Calculated properties

## Ir3 La6 Pt1 (space group P2<sub>1</sub>/m, no. 11), temperature: 900
PET-OMat, anharmonic (SCPH), on a structure that the potential relaxed and DFT didn't results
SCPH vibrational entropy S<sub>vib</sub> at 900 K (MLIP): 777 J/(mol K)
temperature above which the structure is dynamically stable by SCPH with a machine-learning interatomic potential: 0.0 K
anharmonicity measure σ^A at 900 K without zero-point motion (SCPH, machine-learned potential): 0.39